Interstitial nitrogen in Ba₄Nb₂O₉ [P6₃/m, hexagonal] was studied in r²SCAN, where its change in total magnetization of the cell upon insertion of one N atom equals 1 μB.